Calculated properties

The interchange of one N atom and one Zr atom in c-Zr3N4 (charge: 0) was studied in r²SCAN (remark: ends as another defect, in which an exchanged atom lies far from the site that it was given), where its formation energy of a close antisite pair equals 15.64 eV.

The interchange of one B atom and one Mn atom in orthorhombic Mn2B (charge: 0) was studied in r²SCAN, where its formation energy of a close antisite pair equals 3.54 eV.

The interchange of one Cr atom and one Fe atom in Fe3CrSc2 (space group P63/mmc) (charge: 0) was studied in r²SCAN, where its formation energy of a close antisite pair equals -0.12 eV.